Crystal  Space group  Functional  E$_{form}$ [eV/atom]
Cr$_{3}$V$_{3}$O$_{10}$  P-1  r2SCAN+U  -2.4